DFT results

Co₄Al₅Si in C2/m by r2SCAN meta-GGA => energy above hull (E_hull) 99 meV per atom, cohesive energy 4.54 eV/atom, electronic density of states at the Fermi level N(EF) 0.54 per eV per atom, unenhanced Sommerfeld coefficient γ 12.7 mJ/(mol K²), crystal density 5.09 g/cm3
PdInGa₂ in Cmcm by r2SCAN meta-GGA => energy above hull (E_hull) 39 meV per atom, cohesive energy 3.37 eV/atom, electronic density of states at the Fermi level N(EF) 0.25 per eV per atom, unenhanced Sommerfeld coefficient γ 2.40 mJ/(mol K²), crystal density 8.28 g/cm3
Cu₂SbSe₃ in C2/m by r2SCAN+rVV10 => energy above hull (E_hull) 91 meV per atom, cohesive energy 3.33 eV/atom, electronic density of states at the Fermi level N(EF) 0.55 per eV per atom, unenhanced Sommerfeld coefficient γ 7.74 mJ/(mol K²), crystal density 5.86 g/cm3, formation energy with SOC -0.133 eV/atom
a-Ni₈₁Zr₁₉ by r2SCAN meta-GGA (remark: a learned potential made the glass) => vibrational entropy at 300 K 3.85 k_B per atom, zero-point vibrational energy (ZPVE) 33.5 meV per atom
Zr₆FeSi₂ in P6̄2m by r2SCAN meta-GGA => energy above hull (E_hull) 101 meV per atom, cohesive energy 5.83 eV/atom, electronic density of states at the Fermi level N(EF) 0.94 per eV per atom, unenhanced Sommerfeld coefficient γ 19.89 mJ/(mol K²), crystal density 6.24 g/cm3
Fe₁₅GaAl₄ in P4/mmm by r2SCAN meta-GGA => energy above hull (E_hull) 10 meV per atom, cohesive energy 4.52 eV/atom, electronic density of states at the Fermi level N(EF) 0.39 per eV per atom, unenhanced Sommerfeld coefficient γ 18.2 mJ/(mol K²), crystal density 6.98 g/cm3
CuSeF in C2/m by r2SCAN+rVV10 => energy above hull (E_hull) 84 meV per atom, cohesive energy 3.49 eV/atom, electronic density of states at the Fermi level N(EF) 0.35 per eV per atom, unenhanced Sommerfeld coefficient γ 2.49 mJ/(mol K²), crystal density 5.66 g/cm3
Sr₄AlIrO₈ in P2₁/c by r2SCAN meta-GGA => energy above hull (E_hull) 5 meV per atom, cohesive energy 5.54 eV/atom, electronic density of states at the Fermi level N(EF) 0.19 per eV per atom, unenhanced Sommerfeld coefficient γ 6.2 mJ/(mol K²), crystal density 5.81 g/cm3, formation energy with SOC -2.648 eV/atom